Simulation summary

BAs (100) on AgInTe₂ (001) / r2SCAN+rVV10 / interfacial work of separation: 1.92 J/m^2 / shortest film–substrate distance: 2.31 Å / interfacial dipole: 0.0608 eV
NaCl (100) on NaTmS₂ (10-14) / r2SCAN+rVV10 / interfacial work of separation: 0.78 J/m^2 / shortest film–substrate distance: 2.76 Å / interfacial dipole: -0.81 eV
AgInO₂ (01-12) on ScAl₃C₃ (10-14) / r2SCAN+rVV10 / interfacial work of separation: 2.96 J/m^2 / shortest film–substrate distance: 1.79 Å / interfacial dipole: -0.80 eV
Ag₂O (110) on InBr (110) / r2SCAN+rVV10 / interfacial work of separation: 1.16 J/m^2 / shortest film–substrate distance: 2.18 Å / interfacial dipole: -0.60 eV
Zr₅Al₃C (10-10) on WN (10-12) / r2SCAN+rVV10 / interfacial work of separation: 4.02 J/m^2 / shortest film–substrate distance: 2.17 Å / Φ(Zr₅Al₃C) − Φ(WN): 0.278 eV
W₅Si₃ (110) on rhombohedral Al₂O₃ (01-12), lattice match 2 / r2SCAN+rVV10 (remark: this method failed a lab check: work of separation) / interfacial work of separation: 1.78 J/m^2
Fm-3m Pt(100) on Pm-3m CoAl(100), fit 4 / r2SCAN+rVV10 / interfacial work of separation: 5.46 J/m^2 / shortest film–substrate distance: 2.38 Å / Φ(Pt) − Φ(CoAl): 1.79 eV
YAg (110) on Ge₂Sb₂Te₅ (0001) / r2SCAN+rVV10 (remark: this method failed a lab check: work of separation) / interfacial work of separation: 1.32 J/m^2
B (10-11) on Lu₂Si₂O₇ (010) / r2SCAN+rVV10 / interfacial work of separation: 2.56 J/m^2 / shortest film–substrate distance: 1.44 Å / interfacial dipole: 2.65 eV
Mo₂C (010) on Zr₂Ni (110) / r2SCAN+rVV10 / interfacial work of separation: 5.23 J/m^2 / shortest film–substrate distance: 2.23 Å / Φ(Mo₂C) − Φ(Zr₂Ni): 1.00 eV
VN (100) on HfN (100) / r2SCAN+rVV10 / interfacial work of separation: 2.00 J/m^2 / shortest film–substrate distance: 2.32 Å / Φ(VN) − Φ(HfN): 1.60 eV
CeO₂ (111) on TlErS₂ (0001) / r2SCAN+rVV10 / interfacial work of separation: 0.289 J/m^2 / shortest film–substrate distance: 3.16 Å / interfacial dipole: 0.126 eV
ZrSi (111) on CaAl₄O₇ (110) / r2SCAN+rVV10 (remark: this method failed a lab check: work of separation) / interfacial work of separation: 1.66 J/m^2
film of Os (0001) on C-terminated W₂C (110) / r2SCAN+rVV10 / interfacial work of separation: 4.11 J/m^2 / W_ad (capped at 2γ_metal): 4.11 J/m^2 / wetting angle: 83 ° / film–substrate separation: 1.66 Å
Ni₂Si (100) on Ta₃I₇ (001) / r2SCAN+rVV10 (remark: this method failed a lab check: work of separation) / interfacial work of separation: 0.64 J/m^2
P42/mnm GeO2(100) on Fm-3m ScN(100) / r2SCAN+rVV10 / interfacial work of separation: 0.67 J/m^2 / shortest film–substrate distance: 2.25 Å / interfacial dipole: 2.39 eV
Pt₂B (10-10) on CuGaSe₂ (103) / r2SCAN+rVV10 (remark: this method failed a lab check: work of separation) / interfacial work of separation: 1.64 J/m^2
δ-NbN (100) on Zn₂SnO₄ (001) [spinel (100)] / r2SCAN+rVV10 (remark: this method failed a lab check: work of separation) / interfacial work of separation: 2.53 J/m^2
Pm-3m HfIr3(110) on Fm-3m LaN(100), fit 2 / r2SCAN+rVV10 (remark: this method failed a lab check: work of separation) / interfacial work of separation: 3.51 J/m^2
Cr(110) on CaCO3(10−14) (calcite structure) / r2SCAN+rVV10 (remark: this method failed its lab check) / interfacial work of separation: 0.89 J/m^2 / W_ad (capped at 2γ_metal): 0.89 J/m^2 / wetting angle: 136 °
ZrSi (010) on Cu (111), lattice match 4 / r2SCAN+rVV10 / interfacial work of separation: 3.11 J/m^2 / shortest film–substrate distance: 2.24 Å / Φ(ZrSi) − Φ(Cu): -0.358 eV
P-6m2 WC(10-10) on P63mc BeO(11-20) / r2SCAN+rVV10 (remark: this method failed a lab check: work of separation) / interfacial work of separation: 0.38 J/m^2
Au (111) on trigonal La₂O₃ (0001) / r2SCAN+rVV10 (remark: this method failed a lab check: work of separation) / interfacial work of separation: 0.80 J/m^2
Si (110) on La₃TaO₇ (001) / r2SCAN+rVV10 / interfacial work of separation: 1.86 J/m^2 / shortest film–substrate distance: 1.69 Å / interfacial dipole: 2.24 eV
Ti₂C (110) on BaZrO₃ (110), lattice match 2 / r2SCAN+rVV10 (remark: this method failed a lab check: work of separation) / interfacial work of separation: 3.47 J/m^2
BeSe (110) on Dy₂O₃ (110) / r2SCAN+rVV10 / interfacial work of separation: 1.95 J/m^2 / shortest film–substrate distance: 1.53 Å / interfacial dipole: 2.93 eV
YOF (0001) on LiF (100) / r2SCAN+rVV10 / interfacial work of separation: 0.375 J/m^2 / shortest film–substrate distance: 1.93 Å / interfacial dipole: 0.698 eV
TaAs₂ (20-1) on Cu (110), lattice match 2 / r2SCAN+rVV10 / interfacial work of separation: 2.51 J/m^2 / shortest film–substrate distance: 2.36 Å / Φ(TaAs₂) − Φ(Cu): 0.567 eV
MgO (100) on NiO (100) / r2SCAN+rVV10 / interfacial work of separation: 2.64 J/m^2 / shortest film–substrate distance: 2.09 Å / interfacial dipole: -1.01 eV
Pt₃Si (10-1) on La₂Si₂O₇ (011) / r2SCAN+rVV10 (remark: this method failed a lab check: work of separation) / interfacial work of separation: 1.41 J/m^2
ZrH₂ (112) on ZnSb (010) / r2SCAN+rVV10 (remark: this method failed a lab check: work of separation) / interfacial work of separation: 1.29 J/m^2
P42/mnm MgF2(100) on C2/m HgCdO2(11-1) / r2SCAN+rVV10 / interfacial work of separation: 0.54 J/m^2 / shortest film–substrate distance: 2.05 Å / interfacial dipole: 1.16 eV